Crystal & Symmetry & System & Functional & Remark & Result \\
\hline
BaAuSeF & Cmme & - & r²SCAN & - & RMS atomic displacement (Se, a axis, 298 K) 0.122 Å; rms displacement u_rms of Se along [010] at T = 298 K 0.120 Å; root-mean-square displacement of selenium along the c axis at 298 K 0.121 Å; RMS atomic displacement (F, a axis, 298 K) 0.120 Å; rms displacement u_rms of F along [010] at T = 298 K 0.120 Å; root-mean-square displacement of fluorine along the c axis at 298 K 0.126 Å \\
Pt3Pu & #221 & - & r²SCAN & - & V_zz(Pu) 0.00 ×10²¹ V/m² \\
Cu4PdLa2Ge3 & #115 & - & r²SCAN & - & absorptive part of the interband relative permittivity at 0.5 eV 58; absorptive part of the interband relative permittivity at 0.75 eV 39; absorptive part of the interband relative permittivity at 1 eV 32; absorptive part of the interband relative permittivity at 1.25 eV 26; absorptive part of the interband relative permittivity at 1.5 eV 22; absorptive part of the interband relative permittivity at 2 eV 16 \\
PtSeTe on In2Se3-oct & - & - & HSE06 with r²SCAN's spin-orbit shift & unreliable, as it has next to no gap & calculated energy gap of In2Se3-oct 1.504 eV; calculated energy gap of PtSeTe 1.131 eV \\
Cu on CdTe(110) & - & - & r²SCAN & - & specific interfacial energy 1.05 J m-2 \\
Ni12Mg2P7 & #147 & - & r²SCAN & - & V_zz(Mg) -0.34 ×10²¹ V/m²; Mg quadrupolar asymmetry parameter η_Q 0.00; magnitude of the Mg quadrupole coupling constant 1.65 MHz; highest pure quadrupole resonance frequency of magnesium 0.495 MHz \\
C2/c SrAl4O7(100)/P42/mnm TiO2(101) interface & - & - & r²SCAN+rVV10 & - & work of separation (WoS) 0.982 J m-2; minimum interfacial distance 1.84 Å; interfacial dipole shift -1.74 eV \\
Hg3CuTi4 & #139 & - & r²SCAN & - & volume per atom 17.5 Å³/atom \\
Co3Si & #63 & (010) facet, slab thickness = 11.0 Å & r²SCAN & - & density of electronic states g(E) within roughly 0.2 eV on either side of the Fermi level 0.599 states/eV per atom; spin polarisation of the electronic states near the Fermi level -41.51 %; largest atomic spin magnetic moment 1.945 Bohr magnetons \\
GeSiO4 & #82 & electrons in the conduction band & HSE06 + SOC & - & thermoelectric power (TEP) at 900 K with doping of 1e+18 per cubic centimetre -554 μV K⁻¹; thermoelectric power (TEP) at 900 K with doping of 1e+19 per cubic centimetre -357 μV K⁻¹; thermoelectric power (TEP) at 900 K with doping of 1e+20 per cubic centimetre -172 μV K⁻¹ \\
P213 RuSi(100) on P-3m1 La2O3(0001) & - & - & r²SCAN+rVV10 with HSE06 band edges & - & band offset VBM(RuSi) − VBM(La2O3) 2.78 eV; band offset CBM(RuSi) − CBM(La2O3) -1.79 eV \\
Pnma NiSi(111)/Pnma TiSi(110) interface, fit 3 & - & - & r²SCAN+rVV10 & - & work of separation (WoS) 3.25 J m-2; minimum interfacial distance 2.19 Å; CPD 0.555 eV \\
monolayer SnS on ZrSiSe & - & - & r²SCAN+rVV10 & - & unrelaxed work of separation W_sep 0.331 J m-2; interlayer spacing at the contact 3.208 Å; work function Φ of the contact 4.893 eV; vacuum level with the sheet relative to that without it -0.139 eV \\
Ga2PdNb & #123 & - & r²SCAN & - & absorption cross section per unit volume of a small sphere in water from 400 to 700 nm 14 μm²/μm³; absorption cross section per unit volume of a small sphere in water from 700 to 1350 nm 5.2 μm²/μm³ \\
NbTaTi & #156 & - & HSE06 & - & density of electronic states g(E) within roughly 0.4 eV on either side of the Fermi level 1.069 states/eV per atom \\
Li3SbTe4 & #121 & - & AM05 & - & E_f -0.46 eV atom⁻¹ \\